Computed values

Q: What does DFT-LDA give for SbTe (P-3m1)?
A: The unit cell volume is 371.8 Å³, the number of atoms in the cell is 12 and the volume per atom is 30.98 Å³.

Q: What does r2SCAN+rVV10 give for Ag₂Al₂Se₃Te (C2)?
A: The cell volume V is 410.7 Å³ and the number of formula units Z is 2.

Q: What does r²SCAN give for B₂Cu₂S₅Zn (P1)?
A: The volume of the unit cell (Z = 1) is 151.0 Å³.

Task: estimate the GFN1-xTB (tight binding) result for Si₃Sn (Pmn2₁).
Answer: unit cell volume 193.3 Å³ and number of atoms in the cell 8

Task: estimate the MACE-MPA-0 (machine-learned potential) result for Rh₂Zr (Pnma).
Answer: cell volume V 195.9 Å³ and number of formula units Z 4

Q: What does GGA-PBEsol give for Ag₅IrNi (Cm)?
A: The volume of the conventional unit cell is 214.3 Å³ and the number of formula units Z is 2.

Task: estimate the MACE-MPA-0 (machine-learned potential) result for Hf2V3Cu (R-3m).
Answer: unit cell volume (hexagonal axes, Z = 3) 288.3 Å³

Task: estimate the r²SCAN result for Ca3P2O8 (Cmce).
Answer: conventional cell volume (Z = 4) 659.7 Å³

Q: What does GGA-PBEsol give for BaHfO₆SrZr (Pmmm)?
A: The unit cell volume (10 atoms) is 142.3 Å³.

Task: estimate the MACE-MPA-0 (machine-learned potential) result for In4SbAs3 (P-43m).
Answer: volume of the conventional unit cell 250.7 Å³, number of formula units Z 1 and volume per atom 31.34 Å³

Q: What does HSE06+D3 give for H₈N₂Si₂ (P2₁/c)?
A: The unit-cell volume is 259.9 Å³ and the number of atoms in the cell is 24.

Task: estimate the r²SCAN result for Co₂PdPt₆ (C2/m).
Answer: unit cell volume 261.2 Å³, number of formula units Z 2 and volume per atom 14.51 Å³

Q: What does GGA-PBE give for Cd₄S₃Se (R3m)?
A: The volume of the conventional unit cell (hexagonal axes) is 1295 Å³ and the number of formula units Z is 6.

Q: What does r²SCAN give for OS₇Sn₄ (R3m)?
A: The unit cell volume (hexagonal axes) is 807.4 Å³ and the number of formula units Z is 3.

Task: estimate the HSE12s+SOC result for Ge₄Ti₄VZr₃ (I-42m).
Answer: unit cell volume 420.8 Å³ and number of atoms in the cell 24

Task: estimate the r²SCAN result for Fe₂ILiO₆ (R3).
Answer: cell volume (hexagonal axes) 342.3 Å³, number of atoms in the cell 30 and volume per atom 11.41 Å³